Calculated properties

Sn2Ge2S2TeSe (Pm) by vdW-DF3-opt1 → volume of the unit cell 197.1 Å³, number of atoms in the cell 8
ThCr2Si2-type BaRh2As2 by TM → volume of the unit cell (10 atoms) 208.2 Å³
Au2CdSnS4 (I-42m) by PET-OMAD-S (machine-learned potential) → volume of the unit cell (16 atoms) 377.4 Å³
Au3Hg2 (I4/mmm) by PBEsol → volume of the unit cell (10 atoms) 184.2 Å³